Calculated properties

At the r2SCAN+D3(BJ) level, Hf4TiSSe9 [#156] shows a conventional cell volume (15 atoms) of 364.1 Å³ and a volume per atom of 24.27 Å³. According to GGA-PBE, Au2InSn [#123] has a conventional cell volume of 88.05 Å³, a number of atoms in the cell of 4 and a volume per atom of 22.01 Å³. According to r²SCAN, TiMoN2 [#25] has a conventional cell volume of 39.27 Å³, a number of atoms in the cell of 4 and a volume per atom of 9.818 Å³. According to PET-OMat-S (machine-learned potential), Au7Ag6 [#166] has a conventional cell volume (hexagonal axes) of 743.5 Å³, a number of formula units Z of 3 and a volume per atom of 19.07 Å³. According to PET-OMat-S (machine-learned potential), Ru4Ir3RhCo6 [#6] has a conventional cell volume of 181.4 Å³ and a number of formula units Z of 1. At the PET-OMat-S (machine-learned potential) level, NbCu4 [#166] shows a conventional cell volume (hexagonal axes) of 202.1 Å³, a number of atoms in the cell of 15 and a volume per atom of 13.47 Å³. At the r²SCAN level, TlInS2 [#166] shows a conventional cell volume (hexagonal axes) of 291.0 Å³ and a number of formula units Z of 3. At the r²SCAN level, LiRuTeO6 [#102] shows a conventional cell volume (Z = 2) of 190.6 Å³. According to r²SCAN, MgPt8 [#139] has a conventional cell volume of 273.8 Å³ and a number of atoms in the cell of 18. According to HISS+SOC, BeZn3Se4 [#160] has a conventional cell volume (hexagonal axes, Z = 3) of 510.7 Å³. At the r²SCAN level, zinc-blende GaAs [#216] shows a conventional cell volume of 183.2 Å³, a number of formula units Z of 4 and a volume per atom of 22.90 Å³. At the GGA-PBE level, C49 TiSi2 [#63] shows a conventional cell volume of 172.0 Å³, a number of atoms in the cell of 12 and a volume per atom of 14.34 Å³.